At the r²SCAN+SOC level, FeZrCa2O6 in Fm-3m, cubic (remark: doubtful: the run may have ended in a false, metastable or unconverged electronic or spin state; another spin order may be lower) shows a net magnetic moment of 2.02 μB/formula unit.

At the LDA level, Ni2CoCr in P4/mmm, tetragonal (remark: another spin order may be lower) shows a magnetic moment of 1.11 μB per formula unit.

At the HLE17 level, HfMn2Zn3 in P4/mmm shows a net magnetic moment of 0.00 μB/formula unit.

According to PBE+U, Co2Cs2Si2O7 in Pnn2, orthorhombic has a magnetic moment of 0.00 μB per formula unit.